DFT results

Within DFT (PBE), CsCl-type LaHg (space group #221) is found to have a volume of the unit cell (Z = 1) of 60.07 Å³ and a volume per atom of 30.03 Å³.
Within PET-OMat-S (machine-learned potential), SnGe4Pb (space group #156) is found to have a volume of the unit cell of 175.1 Å³ and a number of atoms in the cell of 6.
Within r2SCAN meta-GGA, MgHf3Mo (space group #143) is found to have a volume of the unit cell (Z = 15) of 1570 Å³.
Within r2SCAN meta-GGA, K2C6F (space group #164) is found to have a volume of the unit cell of 127.4 Å³, a number of atoms in the cell of 9 and a volume per atom of 14.16 Å³.
Cr4SiS8 (space group #216) was studied in r2SCAN meta-GGA, where its volume of the unit cell equals 939.1 Å³, its number of atoms in the cell equals 52 and its volume per atom equals 18.06 Å³.
ordered Ga0.25Sc0.75N (space group #44) was studied in revTPSS, where its volume of the unit cell (16 atoms) equals 208.4 Å³.
Cd3HgSeS3 (space group Pm) was studied in Stillinger-Weber (force field), where its volume of the unit cell equals 204.7 Å³ and its number of formula units Z equals 1.
Within r2SCAN meta-GGA, Sr3Pd4H12 (space group #229) is found to have a volume of the unit cell of 418.8 Å³ and a number of atoms in the cell of 38.
La2PdP2 (space group #194) was studied in r2SCAN meta-GGA, where its volume of the unit cell (10 atoms) equals 238.5 Å³ and its volume per atom equals 23.85 Å³.
Ti2NbCoIr2Al6 (space group Amm2) was studied in OFR2, where its volume of the unit cell equals 345.1 Å³ and its number of atoms in the cell equals 24.
Zn2Cd3HgO6 (space group #1) was studied in HSE06 hybrid DFT, where its volume of the unit cell equals 178.4 Å³ and its number of formula units Z equals 1.
pyrite-type nickel diphosphide was studied in DFT (PBEsol), where its volume of the unit cell equals 157.2 Å³ and its number of formula units Z equals 4.
Within r2SCAN+rVV10, BaSrAuGa (space group F-43m) is found to have a volume of the unit cell (16 atoms) of 480.3 Å³.
LaFe2Ge (space group #194) was studied in PET-OMat-S (machine-learned potential), where its volume of the unit cell equals 154.7 Å³, its number of atoms in the cell equals 8 and its volume per atom equals 19.34 Å³.
Within PET-OMat-S (machine-learned potential), Cs2LiVS4 (space group #70) is found to have a volume of the unit cell of 2065 Å³ and a number of formula units Z of 8.
SrLaIrO6 (space group P-31c) was studied in r2SCAN meta-GGA, where its volume of the unit cell equals 279.7 Å³ and its number of formula units Z equals 2.
Within DFT (PBE), V3Mn3B4 (space group #38) is found to have a volume of the unit cell of 184.8 Å³ and a number of atoms in the cell of 20.
Mn3Fe2Co2 (space group #69) was studied in r2SCAN meta-GGA, where its volume of the unit cell equals 358.1 Å³ and its number of formula units Z equals 4.
Within DFT-LDA, IrPtAu2 (space group #187) is found to have a volume of the unit cell of 61.88 Å³ and a number of formula units Z of 1.
Fe6CoRh2 (space group I4/mmm) was studied in r2SCAN meta-GGA, where its volume of the unit cell equals 223.6 Å³, its number of atoms in the cell equals 18 and its volume per atom equals 12.42 Å³.
Within r2SCAN meta-GGA, Ni9Sn (space group #65) is found to have a volume of the unit cell of 227.2 Å³ and a number of formula units Z of 2.
Ca2NiPtO6 (space group #164) was studied in DFT (PBEsol), where its volume of the unit cell equals 120.5 Å³ and its number of atoms in the cell equals 10.
ScMn2Si2 (space group #139) was studied in HSE06 hybrid DFT (remark: doubtful), where its volume of the unit cell (10 atoms) equals 166.7 Å³.
Ca2AgBiSe4 (space group #10) was studied in SCAN, where its volume of the unit cell (8 atoms) equals 205.1 Å³.
ZrGe2O6 (space group #21) was studied in r2SCAN meta-GGA, where its volume of the unit cell (Z = 2) equals 353.4 Å³ and its volume per atom equals 19.63 Å³.
TiC2O6 (space group #21) was studied in DFT (PBEsol), where its volume of the unit cell (18 atoms) equals 204.6 Å³.
Tl6WO12 (space group R-3) was studied in r2SCAN+rVV10, where its volume of the unit cell (hexagonal axes) equals 770.1 Å³, its number of atoms in the cell equals 57 and its volume per atom equals 13.51 Å³.
Within r2SCAN+rVV10, Ru4Ir4Ni (space group #139) is found to have a volume of the unit cell (Z = 2) of 241.8 Å³ and a volume per atom of 13.43 Å³.
Within r2SCAN meta-GGA, RhIrPt2 (space group #160) is found to have a volume of the unit cell (hexagonal axes, Z = 3) of 175.7 Å³.
Within rev-vdW-DF2, ZrTi3Se8 (space group #166) is found to have a volume of the unit cell (hexagonal axes) of 837.7 Å³, a number of formula units Z of 3 and a volume per atom of 23.27 Å³.
Within WC, AgAuO2 (space group #47) is found to have a volume of the unit cell (4 atoms) of 59.34 Å³.
Within DFT-LDA, CuAu3 (space group Pm-3m) is found to have a volume of the unit cell (4 atoms) of 62.02 Å³ and a volume per atom of 15.50 Å³.